Calculated properties

Crystal & Space group & Method & Calculated density [g/cc] & Energy relative to competing phases [meV/atom] \\
\hline
monoclinic (C$_2$H$_6$O)(Cl$_2$) & P2/c & r²SCAN+D4 & 1.47 & 302 \\